DFT results

| Compound | Space group | Functional | Result |
|---|---|---|---|
| NaCl-type lithium bromide | - | PET-OMat-S (machine-learned potential) | volume of the conventional unit cell (8 atoms) 167.1 Å³; volume per atom 20.89 Å³ |
| InMo2Ti3 | P4/mmm | r²SCAN | volume of the conventional unit cell 101.6 Å³; number of atoms in the cell 6 |